ZrV2O7 (zirconium vanadate) (Pa-3, cubic); HSE06; volume of the unit cell (Z = 4) 702.4 Å³
CuV2O6 (P-1); r²SCAN+U; volume of the unit cell (Z = 1) 109.5 Å³
La2O (P4/mmm, tetragonal); rev-vdW-DF2; volume of the unit cell 67.77 Å³; number of formula units Z 1
NiAuSn4 (P4/mmm, tetragonal); SevenNet-l3i5 (machine-learned potential); volume of the unit cell (Z = 1) 142.0 Å³
C40 TiSi2 (P6222); r²SCAN+SOC; volume of the unit cell 125.8 Å³; number of formula units Z 3
W4Co (I4/m, tetragonal); PBEsol; volume of the unit cell 148.3 Å³; number of atoms in the cell 10
In2Se2S (Cm); rev-vdW-DF2; volume of the unit cell 538.5 Å³; number of atoms in the cell 20; volume per atom 26.92 Å³
MgCdZn2O4 (Pm); PBEsol; volume of the unit cell 102.9 Å³; number of formula units Z 1
Ta5B6 (Cmmm, orthorhombic); r2SCAN; volume of the unit cell 234.1 Å³; number of formula units Z 2; volume per atom 10.64 Å³
HgCd2TeSe2 (Cm, monoclinic); HSE03; volume of the unit cell 375.7 Å³; number of atoms in the cell 12; volume per atom 31.31 Å³
CuGaSiTe4 (I222); HSE06; volume of the unit cell 447.0 Å³; number of atoms in the cell 14
MgTaRu2 (Fm-3m, cubic); LDA; volume of the unit cell (Z = 4) 231.4 Å³
zinc-blende AlP (F-43m); SevenNet-l3i5+D3(BJ) (machine-learned potential); volume of the unit cell (8 atoms) 161.6 Å³; volume per atom 20.20 Å³
Cd6S5Se (Cm, monoclinic); Stillinger-Weber (force field); volume of the unit cell (24 atoms) 607.0 Å³
Ge2C (P-3m1, trigonal); PBE; volume of the unit cell (Z = 2) 106.0 Å³
EuGaGe (P63/mmc, hexagonal); r2SCAN; volume of the unit cell (12 atoms) 277.7 Å³; volume per atom 23.14 Å³
Cs3Mn4Co4As7 (P4/mmm, tetragonal); r2SCAN; volume of the unit cell 408.6 Å³; number of formula units Z 1
SrAuCd (Pnma, orthorhombic); r2SCAN; volume of the unit cell 312.7 Å³; number of formula units Z 4
CuNi2O3 (Immm, orthorhombic); r²SCAN+U; volume of the unit cell (12 atoms) 110.3 Å³
PbMn2SnO6 (R3, rhombohedral); r²SCAN+U; volume of the unit cell (hexagonal axes) 366.9 Å³; number of formula units Z 3
Ba3MgVO6 (C2/c, monoclinic); PBE+U; volume of the unit cell (Z = 4) 685.5 Å³
In5Te6 (C2/m, monoclinic); r²SCAN+rVV10; volume of the unit cell (22 atoms) 668.8 Å³; volume per atom 30.40 Å³
LuTaO4 (lutetium tantalate) (I-4m2, tetragonal); PBEsol; volume of the unit cell (Z = 2) 167.6 Å³
BaSrNi4 (Immm, orthorhombic); MACE-MPA-0 (machine-learned potential); volume of the unit cell 259.6 Å³; number of formula units Z 2
Ce2ZrGeN5 (Cmc21, orthorhombic); r2SCAN; volume of the unit cell 473.4 Å³; number of formula units Z 4; volume per atom 13.15 Å³
MgAl3As3Te (Pca21, orthorhombic); HSE06; volume of the unit cell 804.2 Å³; number of formula units Z 4
AgOCN (silver cyanate) (P21/m, monoclinic); r²SCAN+rVV10; volume of the unit cell (8 atoms) 112.0 Å³
Ca4Ta2O9 (P-3c1, trigonal); r2SCAN; volume of the unit cell 403.2 Å³; number of atoms in the cell 30; volume per atom 13.44 Å³
Ca2Rh5B4 (Fmmm, orthorhombic); r2SCAN; volume of the unit cell (Z = 4) 598.8 Å³
Hf3RuCu2 (P4/mmm, tetragonal); r2SCAN; volume of the unit cell 100.7 Å³; number of formula units Z 1
MgZnSiGeO6 (R3, rhombohedral); MACE-MPA-0 (machine-learned potential); volume of the unit cell (hexagonal axes) 291.2 Å³; number of formula units Z 3; volume per atom 9.706 Å³
NdCuOSe (P4/nmm, tetragonal); r2SCAN; volume of the unit cell 140.3 Å³; number of formula units Z 2